crystal, space group, system, theory, remark, result, experiment
Mo2SiTeSe5, P2, -, r²SCAN+rVV10, -, calculated Kane energy at the minimum direct band gap 1.64 eV, -
HfSe₃, No. 11, -, r²SCAN+rVV10, -, sliding barrier ΔE_slide 2.73 meV/Å², -
Ca₄IrRhAg₂N₂, No. 139, -, hybrid DFT (HSE06), -, isotropic aggregate V_P 4.802 km s⁻¹; v_t (polycrystal) 2.701 km s⁻¹; θ_D from the mean sound velocity 332.6 K, -
bcc Co, -, -, DFT (r2SCAN), -, optical reflectivity R at 450 nm 55 %; optical reflectivity R at 550 nm 44 %; optical reflectivity R at 633 nm 41 %; optical reflectivity R at 650 nm 54 %, -
zincblende CuBr, -, -, vdW-DF-cx, -, formation energy -0.20 eV per atom, "formation enthalpy = -105 kJ/mol (single crystal, 298.15 K)"
monoclinic NaSbS₂, -, -, DFT (r2SCAN), -, ε_inf 6.84; frequency of the lowest Γ-point optical mode 56 1/cm; highest Γ-point phonon frequency including LO–TO splitting 342 1/cm; mean polar phonon frequency 100 1/cm, -
TiNbSe₄, No. 12, -, DFT (PBEsol), -, formation energy -0.77 eV per atom, -
Ba5P4, Cmce, -, hybrid DFT (HSE06), -, calculated E_g 1.60 eV, -
TmAlCO, No. 186, -, hybrid DFT (HSE06), 4f levels left out, calculated E_g (direct) 3.31 eV, -
NaGeTaO₅, No. 15, -, hybrid DFT (HSE06), -, calculated E_g (direct) 5.16 eV; calculated band gap with SOC 5.14 eV; calculated SOC-corrected minimum direct gap 5.14 eV, -
Ni₂Pt, No. 8, -, DFT (r2SCAN), -, saturation magnetization 0.62 T; electron spin polarisation at ε_F -67 %, -
Ba3Nb2O7, I4/mmm, -, DFT (r2SCAN), -, phonon energy at which the cumulative resistivity at 77 K reaches 50% of its total 14 meV, -
CsDyS₂, No. 194, conduction-band electrons, r²SCAN with spin–orbit coupling, -, 600 K Seebeck coefficient when doped to 1e+18 carriers per cubic centimeter -606 uV/K; 600 K Seebeck coefficient when doped to 1e+19 carriers per cubic centimeter -408 uV/K; 600 K Seebeck coefficient when doped to 1e+20 carriers per cubic centimeter -217 uV/K; 600 K Seebeck coefficient when doped to 1e+21 carriers per cubic centimeter -66 uV/K, -
PdIn/InAlP₂(001), -, -, r²SCAN with HSE06 band edges, this method failed a lab check: a barrier's change between two contacts on one III–V crystal; this method failed a lab check: a barrier's change between two nitrides or other such compounds on Si or Ge, Schottky barrier height for electrons 1.28 eV; Schottky barrier height for holes 0.95 eV, -
Na₃Ca₃InP₄, No. 186, "(11-20)-oriented surface, terminated by Na (out of NaCa) over P, Ca (out of NaCa) and NaCaInP₂, from the bulk band edges", hybrid DFT (HSE06), -, surface ionization energy 2.84 eV, -
CaAgSe₂, No. 123, -, DFT (r2SCAN), -, modulus of rigidity (G) 25.9 GPa; elastic modulus 67.7 GPa; Poisson's ratio ν 0.31; mass per unit volume 5.40 g/cm3; bulk modulus 59.1 GPa; universal elastic anisotropy index 1.7, -
ScTaAl, No. 129, -, DFT (r2SCAN), -, volume per atom 20.1 Å^3/atom, -
Sc₂WMoC₃, No. 8, -, DFT (r2SCAN), -, partial DOS of Sc 3d states at E_F per eV and Sc atom 0.24; partial DOS of W 5d states at E_F per eV and W atom 0.52; partial DOS of Mo 4d states at E_F per eV and Mo atom 0.59; partial DOS of C 2p states at E_F per eV and C atom 0.099, -
ordered Cd₀.₃₇₅Hg₀.₃₇₅Zn₀.₂₅Se, No. 35, -, AM05, -, calculated HOMO-LUMO energy gap ΔE_HL 0.062 eV, -
Yb(OH)₂Cl, No. 62, -, r²SCAN+rVV10, -, 44 component of the elastic stiffness tensor in Voigt notation 54.4 GPa; 55 component of the elastic stiffness tensor in Voigt notation 21.7 GPa; 66 component of the elastic stiffness tensor in Voigt notation 33.7 GPa, -
Zr8OsRu, P-1, +0.8% uniaxial strain along [001], HISS, -, calculated E_g 0.00 eV, -
CaSn₂O₅, No. 55, -, hybrid DFT (HSE06), -, volume per atom 13.3 Å^3/atom, -
V₈Cr₂Co, No. 12, -, DFT (r2SCAN), -, absorption cross section per unit volume of a small sphere in water from 400 to 700 nm 10 μm²/μm³; absorption cross section per unit volume of a small sphere in water from 700 to 1350 nm 3.2 μm²/μm³, -
Pt3CuAl6, P3m1, -, mBEEF, -, DOS within ~0.2 eV of E_F 0.187 states/eV per atom, -